First-principles data

With PET-OMat-S (machine-learned potential), we obtain for monoclinic palladium platinum boride (PdPtB) in P2/m ((001)-plane biaxial strain: +0.75%) a volume of 13.2 Å³ per atom.
With r2SCAN+rVV10, we obtain for triclinic C₇H₁₄Ag₂N₄S₂ in P1̄ a mean Bader basin volume (Ag) of 21.7 Å³, a mean Bader basin volume (C) of 8.7 Å³, a mean Bader basin volume (N) of 15.8 Å³, a mean Bader basin volume (H) of 5.8 Å³ and a mean Bader basin volume (S) of 26.0 Å³.
With r²SCAN, we obtain for rhombohedral Y₂RuZn₁₆ intermetallic in R3m a reflectance (450 nm) of 56 %, a reflectance (550 nm) of 61 %, a reflectance (633 nm) of 62 % and a reflectance (650 nm) of 63 %.
Calculations on orthorhombic Pd₆GaAl intermetallic in Cmmm with r²SCAN yield an electrons per atom (filled shells, Pd 4d) of 9.3, a band centre from the Fermi level (filled shells, Pd 4d) of -2.77 eV, an electrons per atom (filled shells, Ga 4s) of 1.2, a band centre from the Fermi level (filled shells, Ga 4s) of -6.82 eV, an electrons per atom (filled shells, Ga 4p) of 2.0 and a band centre from the Fermi level (filled shells, Ga 4p) of -3.85 eV.